First-principles data

tetragonal Li2S (lithium sulfide) in P4/nmm; HSE06 hybrid DFT; calculated smallest direct band-gap energy Eg,dir: 4.71 eV; mass density: 1.75 g/cm3; formation energy with respect to competing phases: 87 meV/atom [measured: Li2S (Fm-3m): density = 1.66 g/cm³ (given as specific gravity)]
monoclinic NaReO5P in C2/c; r2SCAN meta-GGA; calculated smallest direct band-gap energy Eg,dir: 1.06 eV